First-principles data

According to r²SCAN+rVV10, ScPSe2S2 [P-1] (at 600 K) has a force from third-order IFCs as % of that from second-order IFCs at classical thermal displacements of 24, a four-phonon scattering as a percentage of all scattering of heat-carrying phonons of 11 and a coherence contribution to lattice thermal conductivity in percent of 16. According to DFT-r2SCAN, CuSr2Te2F2 [P-4m2] (at 300 K) has a force from third-order IFCs as % of that from second-order IFCs at classical thermal displacements of 25, a four-phonon scattering as a percentage of all scattering of heat-carrying phonons of 7 and a coherence contribution to lattice thermal conductivity in percent of 4.